Calculated properties

* lithium strontium beryllium silicide LiSrBeSi [Cmcm], (100) face: r2SCAN+rVV10 E_surf 0.53 J m⁻²
* ScHf4O9(OH) [Pca2_1]: HSE06 calculated band gap 5.59 eV
* Cd2SeS [I-42d], electrons: HSE06 + spin-orbit coupling S (300 K, doping 1e+18 cm⁻³) -245 μV K⁻¹, S (300 K, doping 1e+19 cm⁻³) -89 μV K⁻¹, S (300 K, doping 1e+20 cm⁻³) -24 μV K⁻¹
* tantalum aluminum carbide Ta2AlC [R3m]: SCAN DOS within ~0.2 eV of E_F 0.305 states/eV per atom, average Fermi velocity 6.143 10⁵ m/s
* Pt4Cu3Al intermetallic [I4/mmm], (001)-plane biaxial strain: +2%: r2SCAN+rVV10 calculated band gap 0.00 eV
* C10H11Cl4GaN2 [Cmc2_1]: r2SCAN+rVV10 calculated smallest direct band-gap energy E_g,dir 3.90 eV
* sodium magnesium manganese oxide Na3MgMn2O6 [P1]: r2SCAN+U shifted to the HSE06 gap n(589 nm) at 23° from c 1.95, refractive index for 589 nm light polarised at an angle of 58° to the b-axis 2.13, refractive index at 589 nm in a direction 29° from the a axis 2.18
* chromium gallium carbide Cr3GaC2 [P6_3/mmc]: r2SCAN + spin-orbit coupling net spin magnetization 0.41 T
* YMgIn intermetallic [P-62m]: r²SCAN formation energy -0.52 eV per atom
* ordered In0.5Ga1.5Sn [Cmcm]: r²SCAN Re(ε) at 633 nm -25, imaginary permittivity ε″ at 633 nm 21
* CrFeRh2 intermetallic [I-4m2]: r²SCAN Re(ε) at 633 nm -4.0, imaginary permittivity ε″ at 633 nm 38
* Sr7GeN6 [Pbcn]: r²SCAN conduction-band density-of-states effective mass 0.31 m_e, CB effective density of states at 300 K 4.3e+18 cm⁻³, energy distance from the lowest conduction band to the next 0.79 eV, effective mass of a hole (m*_h) 7.6 m_e, m_h* (DOS) 12 m_e, N_v at 300 K 9.8e+20 cm⁻³